{"formula": "CoCe₂Ge", "sg": "Pmmn", "case": "(001) surface plane", "xc": "RPBE", "DFT-RPBE adsorption energy E_ad of molecularly adsorbed NH₃ [eV]": -0.50}